DFT results

Crystal & Symmetry & Method & Result \\
\hline
monoclinic C$_5$H$_4$ClNO$_2$ & P2$_1$/c, monoclinic & r²SCAN+rVV10 & V$_{zz}$(N) -9.55 ×10²¹ V/m²; EFG asymmetry parameter η at the N site 0.88; magnitude of C$_Q$(N) 4.72 MHz; highest N NQR frequency 4.58 MHz; V$_{zz}$(Cl) 36.9 ×10²¹ V/m²; EFG asymmetry parameter η at the Cl site 0.09 \\
Ba2IrZnN & P4/mmm & r²SCAN+rVV10 & V$_{zz}$(Ba) -22.2 ×10²¹ V/m²; EFG asymmetry parameter η at the Ba site 0.04; magnitude of C$_Q$(Ba) 127 MHz; highest Ba NQR frequency 63.4 MHz; V$_{zz}$(Zn) -4.30 ×10²¹ V/m²; EFG asymmetry parameter η at the Zn site 0.00 \\
monoclinic SnAs$_3$Te$_6$ & P2$_1$/m, monoclinic & r²SCAN+rVV10 & V$_{zz}$(Sn) 3.81 ×10²¹ V/m²; EFG asymmetry parameter η at the Sn site 0.16 \\
tetragonal Ca$_4$ScAg$_5$ & P4/mmm, tetragonal & r²SCAN & V$_{zz}$(Sc) 1.46 ×10²¹ V/m²; EFG asymmetry parameter η at the Sc site 0.00; magnitude of C$_Q$(Sc) 7.77 MHz; highest Sc NQR frequency 1.66 MHz \\
BaSeS2 & C2/c & r²SCAN+rVV10 & V$_{zz}$(Ba) 11.9 ×10²¹ V/m²; EFG asymmetry parameter η at the Ba site 0.03; magnitude of C$_Q$(Ba) 68.0 MHz; highest Ba NQR frequency 34.0 MHz; V$_{zz}$(Se) -56.5 ×10²¹ V/m²; EFG asymmetry parameter η at the Se site 0.42 \\
triclinic Li$_2$FeIn(P$_2$O$_7$)$_2$ & P1, triclinic & r²SCAN+U & V$_{zz}$(Fe) 1.47 ×10²¹ V/m²; EFG asymmetry parameter η at the Fe site 0.59; V$_{zz}$(In) 3.26 ×10²¹ V/m²; EFG asymmetry parameter η at the In site 0.90; magnitude of C$_Q$(In) 60.9 MHz; highest In NQR frequency 9.45 MHz \\
monoclinic NaLa$_2$InSe$_4$ & P2/m, monoclinic & r²SCAN+rVV10 & V$_{zz}$(Na) -0.149 ×10²¹ V/m²; EFG asymmetry parameter η at the Na site 0.66; magnitude of C$_Q$(Na) 0.375 MHz; highest Na NQR frequency 0.201 MHz; V$_{zz}$(In) -0.86 ×10²¹ V/m²; EFG asymmetry parameter η at the In site 0.42 \\
monoclinic Cu$_2$MnCl$_5$ & Cm, monoclinic & r²SCAN+U+rVV10 & V$_{zz}$(Cu) -7.21 ×10²¹ V/m²; EFG asymmetry parameter η at the Cu site 0.39; magnitude of C$_Q$(Cu) 38.3 MHz; highest Cu NQR frequency 19.7 MHz; V$_{zz}$(Mn) -2.28 ×10²¹ V/m²; EFG asymmetry parameter η at the Mn site 0.25 \\
monoclinic TiNbS$_4$ & C2/m, monoclinic & r²SCAN+rVV10 & V$_{zz}$(Ti) -2.99 ×10²¹ V/m²; EFG asymmetry parameter η at the Ti site 0.23; magnitude of C$_Q$(Ti) 17.9 MHz; highest Ti NQR frequency 3.81 MHz; V$_{zz}$(Nb) -5.91 ×10²¹ V/m²; EFG asymmetry parameter η at the Nb site 0.20 \\
monoclinic CaAgVO$_4$ & P2$_1$/m, monoclinic & r²SCAN & V$_{zz}$(Ag) -16.2 ×10²¹ V/m²; EFG asymmetry parameter η at the Ag site 0.19; V$_{zz}$(Ca) -1.04 ×10²¹ V/m²; EFG asymmetry parameter η at the Ca site 1; magnitude of C$_Q$(Ca) 1.02 MHz; highest Ca NQR frequency 0.196 MHz \\
Na4PbF6 & Cmcm & r²SCAN & V$_{zz}$(Pb) 11.1 ×10²¹ V/m²; EFG asymmetry parameter η at the Pb site 0.89 \\
tetragonal CuFeAlO$_4$ & P4$_1$22, tetragonal & r²SCAN+U & V$_{zz}$(Al) 0.51 ×10²¹ V/m²; EFG asymmetry parameter η at the Al site 0.96; magnitude of C$_Q$(Al) 1.80 MHz; highest Al NQR frequency 0.478 MHz \\
orthorhombic Mg$_9$Ag$_{11}$Al$_4$ & Cmmm, orthorhombic & r²SCAN & V$_{zz}$(Al) 1.00 ×10²¹ V/m²; EFG asymmetry parameter η at the Al site 0.37; magnitude of C$_Q$(Al) 3.56 MHz; highest Al NQR frequency 1.04 MHz \\
hexagonal BiTa$_7$O$_{19}$ & P6$_3$22, hexagonal & r²SCAN & V$_{zz}$(Bi) 10.6 ×10²¹ V/m²; EFG asymmetry parameter η at the Bi site 0.00; magnitude of C$_Q$(Bi) 108 MHz; highest Bi NQR frequency 17.9 MHz \\
orthorhombic RbZnIF$_2$ & Cmcm, orthorhombic & r²SCAN+rVV10 & V$_{zz}$(Rb) -2.20 ×10²¹ V/m²; EFG asymmetry parameter η at the Rb site 0.11; magnitude of C$_Q$(Rb) 7.09 MHz; highest Rb NQR frequency 3.55 MHz; V$_{zz}$(Zn) 2.99 ×10²¹ V/m²; EFG asymmetry parameter η at the Zn site 0.64 \\
tetragonal Sr$_2$CuPdO$_4$ & P4/mmm, tetragonal & r²SCAN+U & V$_{zz}$(Sr) -4.26 ×10²¹ V/m²; EFG asymmetry parameter η at the Sr site 0.15; magnitude of C$_Q$(Sr) 31.4 MHz; highest Sr NQR frequency 5.23 MHz; V$_{zz}$(Cu) -6.47 ×10²¹ V/m²; EFG asymmetry parameter η at the Cu site 0.01 \\
orthorhombic LaYAl$_2$ & Amm2, orthorhombic & r²SCAN & V$_{zz}$(La) 2.27 ×10²¹ V/m²; EFG asymmetry parameter η at the La site 0.37; magnitude of C$_Q$(La) 11.3 MHz; highest La NQR frequency 2.39 MHz; V$_{zz}$(Y) 0.74 ×10²¹ V/m²; EFG asymmetry parameter η at the Y site 0.88 \\
C24H32Br2N4O6 & P-1 & r²SCAN+rVV10 & V$_{zz}$(Br) 76.0 ×10²¹ V/m²; EFG asymmetry parameter η at the Br site 0.09; magnitude of C$_Q$(Br) 567 MHz; highest Br NQR frequency 284 MHz \\
Tl2PbHgI6 & P1 & r²SCAN+rVV10 & V$_{zz}$(Pb) 17.4 ×10²¹ V/m² \\
Cu5SnO4(BO3)2 & P21/c & r²SCAN+U & V$_{zz}$(Sn) -11.9 ×10²¹ V/m²; EFG asymmetry parameter η at the Sn site 0.60 \\
tetragonal Co$_3$Ni$_{12}$Ga & P4/mmm, tetragonal & r²SCAN & V$_{zz}$(Ga) -0.11 ×10²¹ V/m²; EFG asymmetry parameter η at the Ga site 0.00; magnitude of C$_Q$(Ga) 0.435 MHz; highest Ga NQR frequency 0.217 MHz \\
AcAg3Sc4O12 & Im-3 & r²SCAN & V$_{zz}$(Ac) 0.00 ×10²¹ V/m²; V$_{zz}$(O) 11.2 ×10²¹ V/m²; EFG asymmetry parameter η at the O site 0.14; magnitude of C$_Q$(O) 6.96 MHz; highest O NQR frequency 2.08 MHz \\
Sr2RhSbO6 & P21/c & r²SCAN & V$_{zz}$(Sr) -4.90 ×10²¹ V/m²; EFG asymmetry parameter η at the Sr site 0.63; magnitude of C$_Q$(Sr) 36.2 MHz; highest Sr NQR frequency 5.83 MHz; V$_{zz}$(Rh) -1.03 ×10²¹ V/m²; EFG asymmetry parameter η at the Rh site 0.39 \\
rhombohedral Rb$_2$PbU$_3$O$_{12}$ & R-3m, rhombohedral & r²SCAN & V$_{zz}$(Rb) 0.50 ×10²¹ V/m²; EFG asymmetry parameter η at the Rb site 0.00; magnitude of C$_Q$(Rb) 1.63 MHz; highest Rb NQR frequency 0.815 MHz; V$_{zz}$(Pb) 2.34 ×10²¹ V/m²; EFG asymmetry parameter η at the Pb site 0.00 \\